Computed values

* Cu1 Nb1 O3 (space group P-1, No. 2): r2SCAN meta-GGA Cu-site V_zz 7.04 ×10²¹ V/m², quadrupole asymmetry parameter for copper 0.59, magnitude of C_Q(Cu) 37.4 MHz, max. NQR freq. (Cu) 19.8 MHz, Nb-site V_zz 7.72 ×10²¹ V/m², quadrupole asymmetry parameter for niobium 0.49
* Mo1 Si1 Zr1 (space group I4/mmm, No. 139): r2SCAN meta-GGA Zr-site V_zz -3.89 ×10²¹ V/m², quadrupole asymmetry parameter for zirconium 0.01, magnitude of C_Q(Zr) 16.6 MHz, max. NQR freq. (Zr) 4.97 MHz, Mo-site V_zz -1.07 ×10²¹ V/m², quadrupole asymmetry parameter for molybdenum 0.56